DFT results

| formula | space group | functional | result |
|---|---|---|---|
| Pt4AuNi5 | P4/mmm | DFT-PBEsol | conventional cell volume (Z = 1) 130.0 Å³; volume per atom 13.00 Å³ |
| monoclinic InSe | - | DFT (LDA) | volume of the unit cell 199.6 Å³; number of formula units Z 4 |
| TaCo6Ag5 | Cmmm | PET-OMat-S (machine-learned potential) | cell volume 343.3 Å³; number of atoms in the cell 24; volume per atom 14.31 Å³ |
| YTe | P4/nmm | DFT (LDA) | volume of the unit cell (Z = 2) 108.1 Å³ |
| Ni2PtAgCu4 | Pmm2 | DFT-PBEsol | conventional cell volume 97.94 Å³; number of formula units Z 1; volume per atom 12.24 Å³ |
| AuSc6Se3S2 | C2/m | DFT-r2SCAN | volume of the unit cell 473.8 Å³; number of atoms in the cell 24 |
| Sc2GeSiO7 | Cm | DFT-PBEsol | unit-cell volume 261.9 Å³; number of formula units Z 2; volume per atom 11.90 Å³ |
| KScMo12S26 | P-6 | DFT-r2SCAN | cell volume V 966.4 Å³; number of formula units Z 1; volume per atom 24.16 Å³ |
| YTiAl | P4/nmm | MACE-MPA-0 (machine-learned potential) | unit-cell volume 136.2 Å³; number of formula units Z 2 |
| In4NP2As | Pm | MACE-MPA-0 (machine-learned potential) | volume of the conventional unit cell (8 atoms) 191.3 Å³; volume per atom 23.91 Å³ |
| K3CuCr2O8 | P-3m1 | DFT-PBEsol | volume of the unit cell (Z = 1) 200.6 Å³; volume per atom 14.33 Å³ |
| TaPtTe5 | Pmma | r2SCAN+D4 | unit cell volume 418.2 Å³; number of formula units Z 2; volume per atom 29.87 Å³ |
| CsRbLi2Br4 | Imm2 | vdW-DF-C09 | cell volume V 497.9 Å³; number of formula units Z 2 |
| NaTl2NbSe4 | I-42m | DFT-PBEsol | cell volume V (16 atoms) 447.9 Å³ |
| Zr2Al3 | P4/m | DFT-PBEsol | conventional cell volume (10 atoms) 182.0 Å³; volume per atom 18.20 Å³ |
| LaNb7O19 | P321 | DFT-r2SCAN | unit-cell volume 681.5 Å³; number of atoms in the cell 54 |
| Sn2P2S6 | R-3 | optB86b-vdW | conventional cell volume (hexagonal axes) 721.2 Å³; number of formula units Z 3; volume per atom 24.04 Å³ |
| CuCl2 | P2_1/c | DFT-PBE | conventional cell volume (Z = 2) 126.8 Å³ |
| SnSi9 | Imm2 | DFT-PBEsol | unit cell volume (20 atoms) 424.8 Å³ |
| HoIn2O4Cl | P4/mmm | SevenNet-0 (machine-learned potential) | conventional cell volume (Z = 1) 127.9 Å³; volume per atom 15.99 Å³ |
| W2SSe3 | C2/m | PET-MAD-S 1.6+D3(BJ) (machine-learned potential) | conventional cell volume (24 atoms) 482.3 Å³; volume per atom 20.10 Å³ |
| Lu2CuMnO6 | P2_1/c | r2SCAN+U | unit cell volume (Z = 2) 211.4 Å³; volume per atom 10.57 Å³ |
| Ru2CoNi | P4/mmm | DFT-PBE | unit cell volume (Z = 1) 50.10 Å³ |
| SrMg2PtCd | I4mm | OFR2 | cell volume 237.9 Å³; number of formula units Z 2; volume per atom 23.79 Å³ |